Calculations on CdCeSn2 (P4/mmm, no. 123) with r2SCAN yield a calculated band gap with SOC of 0.00 eV.
With r2SCAN, we obtain for AgF8Li2Si (Cmmm, no. 65) an energy above the ground-state hull of 48 meV atom⁻¹, a crystal binding energy relative to isolated atoms of 4.30 eV per atom and a ρ of 3.83 g/cm3.
With PBEsol, we obtain for CoNb2 (P-3m1, no. 164) (-3% biaxial strain in (0001), no Poisson relaxation) a mean NN distance of 2.617 Å, a shortest Nb–X distance (X in the first shell) of 2.612 Å and a longest Nb–X distance (X = first-shell neighbor) of 3.104 Å.
With r2SCAN, we obtain for Al2SZr4 (C2/m, no. 12) a main component V_zz of the EFG tensor at Al of -1.45 ×10²¹ V/m², an EFG asymmetry parameter η at the Al site of 0.78, a magnitude of the Al quadrupole coupling constant of 5.13 MHz, a highest-frequency Al NQR line of 1.41 MHz, a main component V_zz of the EFG tensor at S of -1.36 ×10²¹ V/m² and an EFG asymmetry parameter η at the S site of 0.10.
With r2SCAN, we obtain for BaF7P (P-1, no. 2) a total (electronic + ionic) dielectric constant of 7.0.
Calculations on In2ScSe4 (R-3m, no. 166) with r2SCAN+rVV10 yield an average Bader volume of Sc of 11.5 Å^3, an average Bader volume of In of 22.0 Å^3 and an average Bader volume of Se of 34.0 Å^3.
With r2SCAN, we obtain for GeLaTi (I4/mmm, no. 139) a La 5d PDOS at E_F (states/eV/La atom) of 0.56, a La 4f PDOS at E_F (states/eV/La atom) of 0.046, a Ti 3d PDOS at E_F (states/eV/Ti atom) of 0.57, a Ge 4s PDOS at E_F (states/eV/Ge atom) of 0.003 and a Ge 4p PDOS at E_F (states/eV/Ge atom) of 0.12.
With HSE06, we obtain for η-N2Ti3 (R-3m, no. 166) a lowest q = 0 optical phonon frequency ν_opt (minus sign if imaginary) of 119.6 cm-1.
Calculations on Cl6Ge2Sr (C2/m, no. 12) with SCAN+rVV10 yield an electron effective mass m* of 0.61 m₀.
With HSE06, we obtain for Cs2I6SrV (Fm-3m, no. 225) a calculated minimum vertical gap between the valence and conduction bands of 3.67 eV and a calculated band gap with SOC of 3.64 eV.
With PBEsol, we obtain for Ca3Ga3Ge2O14Sb (P321, no. 150) a calculated band gap of 3.20 eV.
Calculations on Ba3Bi6In2Sn (P-3m1, no. 164) with r2SCAN+rVV10 yield a calculated band gap of 0.00 eV.
Calculations on In2S2Se2Sr (Cccm, no. 66) with r2SCAN yield a directionally averaged hole effective mass (harmonic mean) of 0.837 m₀.
With r2SCAN's bands fitted to HSE06's (with spin-orbit coupling), we obtain for CaMg5Sb4 (P-3m1, no. 164) a HSE06+SOC band gap of the bands used of 0.67 eV.
With r2SCAN, we obtain for VNi7Ge2 (I4/mmm) (at 4 GPa) a lattice constant a of 3.539 Å, a cell length c of 19.19 Å, a ρ of 8.391 g/cm3, a mean NN distance of 2.371 Å, a shortest Ni–X distance (X in the first shell) of 2.333 Å and a longest Ni–X distance (X = first-shell neighbor) of 2.502 Å.
Calculations on AgAs2In3S2 (P-4m2, no. 115) with r2SCAN+rVV10 yield an electron eff. mass (ab plane) of 0.043 m₀ and an electron effective mass m_e* along the c direction of 0.068 m₀.